{"formula": "tetragonal AgLaNb₂O₇", "sg": "I-4m2, #119", "xc": "r2SCAN", "⟨ħω_LO⟩ [meV]": 61}